With r2SCAN meta-GGA, we obtain for Ti2RuCu (space group P4/mmm) a 400–700 nm absorption cross section per volume of a sphere in water in the small-particle limit of 11 μm²/μm³ and a 700–1350 nm absorption cross section per volume of a sphere in water in the small-particle limit of 5.2 μm²/μm³.